According to r²SCAN, RbO2H2F (P-421m) has an effective mass of conduction electrons within the a–b plane of 4.7 m₀ and a m_e*[001] of 0.48 m₀.

According to r²SCAN, the strontium neptunium oxide Sr2NpO4 (Pbam, No. 55) has a m_e*[001] of 2.5 m₀, an effective mass of electrons along the crystallographic a axis of 10 m₀ and an electron effective mass along b of 42 m₀.